Calculated properties

| Crystal | Space group | Functional | Heat of formation [eV per atom] |
|---|---|---|---|
| Na2TiSiS5 | Cmc21 | r2SCAN | -1.25 |